DFT results

1. monoclinic Cu₂ZnIn₂Se₃S₂ (Cm): PBEsol+D3(BJ) (remark: doubtful: it includes the strain energy of another functional's geometry) excess enthalpy over a mechanical mixture of Cm Cu₂ZnIn₂S₅ and Cm Cu₂ZnIn₂Se₅ -0.359 meV/atom